Calculated properties

- pyrite-type CdSe2 (Pa-3): derived from AMSET without the carriers' screening of phonons (r²SCAN's bands fitted to HSE06's, with spin-orbit coupling), and from the phonons' Boltzmann equation (r²SCAN+rVV10) figure of merit zT at 600 K and optimal electron doping, with κ<sub>l</sub> scaled from its 300 K value 0.76